DFT results

Li4AgCl5 (I-4) / r2SCAN / unit cell volume (20 atoms): 430.0 Å³
ZnMoO4 (C2/c) / MACE-MPA-0 (machine-learned potential) / unit cell volume (Z = 4): 291.7 Å³ / volume per atom: 12.15 Å³
Cu2H2OS (Pm) / PBE+U (remark: doubtful: it relaxed to a cell whose proportions differ from the given one's by over 8%) / unit cell volume (Z = 1): 71.26 Å³
W2Re2Al11 (P-1) / r2SCAN / unit cell volume (Z = 1): 230.9 Å³ / volume per atom: 15.39 Å³
Pd4Ag (C2/m) / HSE06 / unit cell volume (Z = 2): 154.3 Å³
Ti2Sn (P6_3/mmc) / r2SCAN / unit cell volume: 109.2 Å³ / number of formula units Z: 2
In2AlSb3 (P3m1) / PBEsol / unit cell volume (Z = 2): 390.2 Å³
TiS (P-6m2) / MS-PBEl / unit cell volume (2 atoms): 29.87 Å³